According to r²SCAN+rVV10, tetragonal Sr4As2O (001)/cubic strontium zirconate (100) has an ideal work of separation (W_sep) of 0.971 J/m^2, a minimum interfacial distance of 2.48 angstrom and an interface dipole of 0.432 eV.
According to r²SCAN+rVV10, Pnma Nb2C(100) on R-3c ScBO3(10-14) (remark: this method failed a lab check: work of separation) has an ideal work of separation (W_sep) of 1.65 J/m^2.
At the r²SCAN+rVV10 level, rhombohedral alumina (01-12)/monoclinic zinc metasilicate (110) shows an ideal work of separation (W_sep) of 1.55 J/m^2, a minimum interfacial distance of 1.84 angstrom and an interface dipole of 0.0637 eV.
At the r²SCAN+rVV10 level, Pnma PdGe(011) on P63/mmc InSe(0001) (remark: this method failed a lab check: work of separation) shows an ideal work of separation (W_sep) of 0.362 J/m^2.
At the r²SCAN+rVV10 level, P4/mmm Ba2Nb5O9(001) on Fm-3m Al(100) shows an ideal work of separation (W_sep) of 1.22 J/m^2, a minimum interfacial distance of 1.93 angstrom and a ΔΦ (Ba2Nb5O9 relative to Al) of -1.15 eV.
According to r²SCAN+rVV10, cubic beryllium telluride (100)/tetragonal platinum(II) sulfide (101) has an ideal work of separation (W_sep) of 0.862 J/m^2, a minimum interfacial distance of 2.00 angstrom and an interface dipole of 0.159 eV.
At the r²SCAN+rVV10 level, rhombohedral sodium yttrium sulfide (10-14)/cubic strontium titanate (100) shows an ideal work of separation (W_sep) of 1.76 J/m^2, a minimum interfacial distance of 2.40 angstrom and an interface dipole of 0.293 eV.
At the r²SCAN+rVV10 level, Fm-3m LiF(100) on P4/nmm LaOF(100), fit 2 shows an ideal work of separation (W_sep) of 0.494 J/m^2, a minimum interfacial distance of 1.99 angstrom and an interface dipole of 0.374 eV.
According to r²SCAN+rVV10, cubic strontium fluoride (110)/tetragonal copper cadmium tin sulfide (001) has an ideal work of separation (W_sep) of 0.324 J/m^2, a minimum interfacial distance of 2.12 angstrom and an interface dipole of -0.772 eV.
According to r²SCAN+rVV10, orthorhombic thorium diselenide (001)/monoclinic zirconium molybdate (20-1) has an ideal work of separation (W_sep) of 0.99 J/m^2, a minimum interfacial distance of 2.22 angstrom and an interface dipole of -0.57 eV.
At the r²SCAN+rVV10 level, hafnium oxide (001) (baddeleyite structure) covered by silver (111) (remark: this method failed a lab check: a work of adhesion's change between two substrates) shows a separation work of 0.800 J/m^2, a Wad (capped at 2γ_metal) of 0.805 J/m^2 and a contact angle (CA) of 111 degrees.
At the r²SCAN+rVV10 level, BaO-terminated barium zirconate (001) (cubic perovskite type) covered by niobium (110) (remark: this method failed a lab check: a work of adhesion's change between two substrates) shows a separation work of 1.01 J/m^2, a Wad (capped at 2γ_metal) of 1.01 J/m^2 and a contact angle (CA) of 126 degrees.
According to r²SCAN+rVV10, tetragonal zirconia (001)/cubic barium selenide (100) has an ideal work of separation (W_sep) of 0.634 J/m^2, a minimum interfacial distance of 2.49 angstrom and an interface dipole of 0.523 eV.
According to r²SCAN+rVV10, tetragonal tellurium dioxide (110)/tetragonal CaGeN2 (110) has an ideal work of separation (W_sep) of 1.97 J/m^2, a minimum interfacial distance of 1.89 angstrom and an interface dipole of -0.0606 eV.
According to r²SCAN+rVV10, cubic calcium selenide (100)/trigonal CaMg2As2 (10-11) has an ideal work of separation (W_sep) of 0.719 J/m^2, a minimum interfacial distance of 2.58 angstrom and an interface dipole of -0.191 eV.
According to r²SCAN+rVV10, rhombohedral boron (01-12)/tetragonal hafnium germanate (001) has an ideal work of separation (W_sep) of 3.54 J/m^2, a minimum interfacial distance of 1.44 angstrom and an interface dipole of 0.89 eV.
According to r²SCAN+rVV10, Fm-3m TiC(100) on Im-3m Mo(100) has an ideal work of separation (W_sep) of 5.41 J/m^2, a minimum interfacial distance of 2.05 angstrom and a ΔΦ (TiC relative to Mo) of 0.713 eV.
At the r²SCAN+rVV10 level, a bilayer of Ti2PSe2 (remark: this method failed a lab check: work of separation) shows a work of adhesion (Wad) of 0.383 J/m^2.
At the r²SCAN+rVV10 level, Im-3m Mo(100) on I-42d CuGaSe2(110), fit 3 (remark: this method failed a lab check: work of separation) shows an ideal work of separation (W_sep) of 2.74 J/m^2.
At the r²SCAN+rVV10 level, hexagonal silicon nitride (10-10)/rhombohedral bismuth ferrite (11-20) shows an ideal work of separation (W_sep) of 3.30 J/m^2, a minimum interfacial distance of 1.64 angstrom and an interface dipole of 0.255 eV.
At the r²SCAN+rVV10 level, cubic scandium trialuminide (100)/cubic lead sulfide (100) (remark: this method failed a lab check: work of separation) shows an ideal work of separation (W_sep) of 1.67 J/m^2.
At the r²SCAN+rVV10 level, trigonal silicon nitride (10-10)/cubic potassium tantalate (110) shows an ideal work of separation (W_sep) of 2.92 J/m^2, a minimum interfacial distance of 1.66 angstrom and an interface dipole of 3.03 eV.
At the r²SCAN+rVV10 level, cubic ScPd3 (110)/monoclinic magnesium metavanadate (001) (remark: this method failed a lab check: work of separation) shows an ideal work of separation (W_sep) of 1.45 J/m^2.
According to r²SCAN+rVV10, hexagonal Ba4Ta2O9 (10-10)/cubic cesium chloride (110) has an ideal work of separation (W_sep) of 0.47 J/m^2, a minimum interfacial distance of 2.81 angstrom and an interface dipole of 0.12 eV.